r2SCAN+rVV10 with HSE06 band edges gives F on O's site in CaHAsO4·H2O [Pbcn] (site 8d at 0.11 0.01 0.66) a trap level Et − Ev (−/+) of 3.74 eV and a trap depth Ec − Et (−/+) of 2.53 eV. r2SCAN+rVV10 predicts that AlGaAs2(001) [zincblende (100)]/RuP2(101) has a work of separation of 1.76 J/m^2, a smallest cross-interface atomic separation of 2.28 Å and an interfacial dipole of -0.52 eV. r2SCAN meta-GGA predicts that Fr3Hg2F9 [P-3m1] has a total magnetic moment per atom of 0.00 Bohr magnetons per atom. r2SCAN+rVV10 gives amorphous tin germanium tungsten oxide (Sn0.5Ge0.3W0.2O2.2) (remark: a learned potential made the glass) a mass density of 5.48 g/cm³. LAK predicts that MgPbCdSnTe4 [P2/m] has a calculated VBM–CBM gap of 0.00 eV. r2SCAN meta-GGA predicts that SrFePdAl5 [Imm2] has a Sr-site Vzz of 5.71 ×10²¹ V/m², an EFG asymmetry (Sr) of 0.10, a Sr quadrupolar coupling constant CQ (absolute value) of 42.1 MHz, a frequency of the uppermost Sr NQR line of 7.02 MHz, a Fe-site Vzz of 2.57 ×10²¹ V/m² and an EFG asymmetry (Fe) of 0.64. HSE06 hybrid DFT gives K2Li2ThS4 [C2/m] a calculated lowest direct bandgap of 3.496 eV and a hole effective mass mh* harmonically averaged over directions of 3.716 m₀. r2SCAN meta-GGA gives ZrNb2Al5 [I4/mmm] (remark: metallic, and in good metals electrons carry most of the heat) a ratio of bulk modulus to shear modulus of 1.70, a longitudinal elastic wave velocity (vl) of 6.75 km/s, a shear wave velocity of 3.87 km/s, an average acoustic velocity of 4.30 km/s, a θ_Debye of 499 K and a minimum lattice thermal conductivity of 1.2 W/(m K).